First-principles data

orthorhombic Y₂Pt₃Zn (Fmmm) by DFT-r2SCAN -> interband ε2 (0.5 eV) 76, interband ε2 (0.75 eV) 38, interband ε2 (1 eV) 23, interband ε2 (1.25 eV) 17, interband ε2 (1.5 eV) 17, interband ε2 (2 eV) 15